Simulation summary

crystal	space group	method	result
orthorhombic RbNaMgP$_{2}$O$_{7}$	Cmc2$_{1}$	r²SCAN	mean electronic permittivity 2.18
orthorhombic Sc$_{2}$O$_{2}$BrCl	Pmm2	r²SCAN	mean electronic permittivity 3.60; mean static permittivity 8.7; mean polar phonon 59 meV; mean phonon 36 meV
Ca11Si4O18S	I4/mmm	r²SCAN	mean electronic permittivity 3.13